Calculated properties

orthorhombic Pd9AlIn2 [#71] by DFT (PBEsol) → conventional cell volume (24 atoms) 365.0 Å³
hexagonal Mo2N [#194] by DFT (PBE) → conventional cell volume 72.93 Å³, number of formula units Z 2
triclinic B6As3PSb2 [#1] by r2SCAN meta-GGA → conventional cell volume (Z = 1) 176.1 Å³
trigonal SnPb2Se3 [#164] by HSE06 hybrid DFT → conventional cell volume 172.1 Å³, number of atoms in the cell 6, volume per atom 28.68 Å³
NbTaP2 [P-6m2] by PET-OMAD-S (machine-learned potential) → conventional cell volume 61.97 Å³, number of atoms in the cell 4
monoclinic Bi2Sb2S3Te3 [#10] by r2SCAN+D3(BJ) → conventional cell volume 298.3 Å³, number of formula units Z 1, volume per atom 29.83 Å³
hexagonal LiPd [#187] by DFT (PBEsol) → conventional cell volume 26.98 Å³, number of atoms in the cell 2
rhombohedral CsNbO3 [#160] by vdW-DF-cx → conventional cell volume (hexagonal axes) 224.5 Å³, number of atoms in the cell 15
orthorhombic Ba2VN3 [#64] by r2SCAN+rVV10 → conventional cell volume 873.1 Å³, number of formula units Z 8
monoclinic Cs2LiTiF6 [#12] by r2SCAN+U → conventional cell volume 350.8 Å³, number of atoms in the cell 20
orthorhombic KCuZrF7 [#63] by r2SCAN+U → conventional cell volume (Z = 8) 1065 Å³
rhombohedral CaAu4In2Sn [#166] by HSE03 → conventional cell volume (hexagonal axes) 521.7 Å³, number of atoms in the cell 24
LiNbO3-type ZnSnO3 [#161] by rigid-ion Morse (force field) → conventional cell volume (hexagonal axes, 30 atoms) 330.9 Å³, volume per atom 11.03 Å³
L12 LuAl3 by DFT-LDA → conventional cell volume (4 atoms) 69.30 Å³, volume per atom 17.33 Å³
monoclinic AgVO3 [#12] by DFT (PBEsol) → conventional cell volume 284.3 Å³, number of atoms in the cell 20, volume per atom 14.21 Å³
zircon-type ThGeO4 by r2SCAN meta-GGA → conventional cell volume 345.4 Å³, number of formula units Z 4
rhombohedral Si3C [#160] by GFN1-xTB (tight binding) (remark: doubtful: it relaxed to a cell whose proportions differ from the given one's by over 8%) → conventional cell volume (hexagonal axes, 12 atoms) 195.2 Å³
InSnS2 [R-3m] by DFT (PBEsol) → conventional cell volume (hexagonal axes) 272.4 Å³, number of atoms in the cell 12, volume per atom 22.70 Å³
LaGdCu2O2S2 [P4mm] by r2SCAN meta-GGA → conventional cell volume 129.4 Å³, number of formula units Z 1
monoclinic Ca2Pd2Ga [#15] by r2SCAN meta-GGA → conventional cell volume (20 atoms) 425.8 Å³
rhombohedral UZrMo4 [#160] by r2SCAN meta-GGA → conventional cell volume (hexagonal axes) 338.9 Å³, number of formula units Z 3, volume per atom 18.83 Å³
trigonal Si5GeC6 [#157] by DFT-LDA → conventional cell volume 125.2 Å³, number of formula units Z 1, volume per atom 10.43 Å³
MgCdZn2S4 [I-42m] by r2SCAN+D3(BJ)-ATM → conventional cell volume (16 atoms) 342.9 Å³
orthorhombic Ba2CdBiAs [#36] by DFT-LDA → conventional cell volume (Z = 4) 675.4 Å³, volume per atom 33.77 Å³
trigonal Cd2Zn2STe3 [#156] by DFT (PBEsol) → conventional cell volume 229.3 Å³, number of formula units Z 1, volume per atom 28.66 Å³
triclinic BaSrGa4O8 [#1] by MACE-MPA-0 (machine-learned potential) → conventional cell volume 222.2 Å³, number of formula units Z 1
orthorhombic LaCr3As3 [#62] by r2SCAN+rVV10 → conventional cell volume (Z = 4) 545.2 Å³, volume per atom 19.47 Å³
Mg2CdZnSe4 [R3m] by DFT (PBEsol) → conventional cell volume (hexagonal axes) 615.8 Å³, number of formula units Z 3
monoclinic Hf2Ta4Ga3C3 [#15] by r2SCAN meta-GGA → conventional cell volume (48 atoms) 706.1 Å³, volume per atom 14.71 Å³
triclinic AsTe3 [#2] by r2SCAN+rVV10 → conventional cell volume (Z = 8) 1118 Å³
rock-salt EuSe [#225] by optB88-vdW → conventional cell volume (8 atoms) 225.3 Å³, volume per atom 28.16 Å³
Mg3(BO3)F3 [P63/m] by r2SCAN+rVV10 → conventional cell volume (20 atoms) 205.6 Å³, volume per atom 10.28 Å³